Calculated properties

formula	space group	case	theory	result
4H-strontium manganite	P6$_3$/mmc	transition: Néel	r2SCAN linear response	mean-field Néel temperature by linear response 379 K; Curie-Weiss temperature by linear response -420 K; magnon bandwidth by linear response 67 meV; magnon speed by linear response 19.7 km/s
NiTcO$_3$ (nickel technetium oxide)	R3c	transition: Néel	r2SCAN linear response, mean field	mean-field Néel temperature by linear response 545 K
MnLa$_2$As$_2$Se	Pmmn	transition: Néel	r2SCAN linear response, mean field	mean-field Néel temperature by linear response 1005 K
CsCuF$_3$ (cesium copper fluoride)	I4/mcm	transition: Néel	PBE+U linear response, mean field	mean-field Néel temperature by linear response 243 K